First-principles data

| formula | space group | case | functional | PBEsol rms displacement of Al along one axis at 298 K [Å] |
|---|---|---|---|---|
| ThPtAl₆ | P4/mmm, #123 | element: Al | PBEsol, harmonic | 0.088 |